Calculations on SnGe3C6 (R3m, no. 160) with r2SCAN+rVV10 yield a unit-cell volume (hexagonal axes) of 349.7 Å³ and a number of atoms in the cell of 30.

Calculations on Sn8AuNi (C222, no. 21) with MACE-MPA-0 (machine-learned potential) yield a volume of the conventional unit cell of 494.3 Å³ and a number of formula units Z of 2.

With LDA, we obtain for MgGeP2 (I-42d) a cell volume V (16 atoms) of 343.5 Å³.

Calculations on SnRb2H5F (I4mm, no. 107) with PET-MAD-S 1.6 (machine-learned potential) yield a unit cell volume (Z = 2) of 320.8 Å³ and a volume per atom of 17.82 Å³.